DFT results

compound Pt₅Al₃ / r²SCAN / (V_compound − V_elements)/V_elements -6.42 % / formation enthalpy -741.20 kJ/mol / energy relative to the lowest-energy decomposition products -2.48 kJ/mol
Co1 Rh2 W1, slab model of the (100) surface, t_film ≈ 8 Å, surface ∥ parent {0001}_hex, Ir replacing the outermost Co / PBEsol+DMFT / Sommerfeld constant 14.616 mJ/(mol K²)
B1 C1 Y2 (C2/m, no. 12) / r²SCAN+rVV10 / energy above the convex hull 9 meV atom⁻¹ / cohesion energy 6.21 eV per atom / total density of states (TDOS) at EF 0.40 per eV per atom / bare linear specific-heat coefficient γb 3.80 mJ/(mol K²) / crystallographic density Dx 4.40 g/cm³
Au₂Al with 2/16 substitution of Au atoms by Cu and 2/8 substitution of Al atoms by In / r²SCAN / (V_compound − V_elements)/V_elements -3.86 % / formation enthalpy -0.260 eV/atom / energy relative to the lowest-energy decomposition products 0.023 eV/atom
Au1 Pt1 Ru1 V1 (Pmmm, no. 47), ε_biax = -3% in the (100) plane / PBEsol+DMFT / Sommerfeld constant 21.044 mJ/(mol K²)
Cu4 Ni1 S7 Si2 (P1, no. 1) / r²SCAN / heat capacity Cv at 50 K 77 J/(mol K) / heat capacity Cv at 100 K 165 J/(mol K) / heat capacity Cv at 200 K 266 J/(mol K) / heat capacity Cv at 298 K 304 J/(mol K) / heat capacity Cv at 600 K 337 J/(mol K) / heat capacity Cv at 1000 K 344 J/(mol K)
O4 Sb1 Sc1 (P2₁/c, no. 14) / r²SCAN, quasi-harmonic to first order, at constant pressure, with the electrons' part, if any / r2SCAN-calculated heat capacity Cp at 300 K 111.0 J/(mol K)
C1 Mg3 Y3 (Fd-3m, no. 227) / r²SCAN / energy above the convex hull 12 meV atom⁻¹ / cohesion energy 3.81 eV per atom / total density of states (TDOS) at EF 0.84 per eV per atom / bare linear specific-heat coefficient γb 13.86 mJ/(mol K²) / crystallographic density Dx 3.58 g/cm³
ordered Ba₀.₅Sr₀.₅In₃ (P-6m2, no. 187) / r²SCAN / energy above the convex hull 101 meV atom⁻¹ / cohesion energy 2.73 eV per atom / total density of states (TDOS) at EF 0.50 per eV per atom / bare linear specific-heat coefficient γb 4.76 mJ/(mol K²) / crystallographic density Dx 6.17 g/cm³
Ag2 I6 O18 Ti1 (R-3, no. 148) / r²SCAN / vibrational contribution to the entropy at 50 K 97 J/(mol K) / vibrational contribution to the entropy at 100 K 240 J/(mol K) / vibrational contribution to the entropy at 200 K 486 J/(mol K) / vibrational contribution to the entropy at 298 K 680 J/(mol K) / vibrational contribution to the entropy at 600 K 1088 J/(mol K) / vibrational contribution to the entropy at 1000 K 1418 J/(mol K)
Mn1 N3 Sr3 (P6₃/m, no. 176) / PBEsol+DMFT / Sommerfeld constant 48.272 mJ/(mol K²)
Ni1 Ru5 Si6 (C2/m, no. 12), ε_[010] = -2%, uniaxial / PBEsol+DMFT / Sommerfeld constant 18.07 mJ/(mol K²)